DFT results

CaMn(PO₄)₂ (#147); r2SCAN+U; volume magnetization μ0M 0.26 T
Ba₈AgGa₂ (#12); DFT (r2SCAN); volume magnetization μ0M 0.006 T
K₄ThPu₃S₈ (#166); r2SCAN+rVV10; volume magnetization μ0M 0.43 T; spin polarization at the Fermi level 100 %
Ca₂ZnMnO₅ (#36); r2SCAN+U; volume magnetization μ0M 0.33 T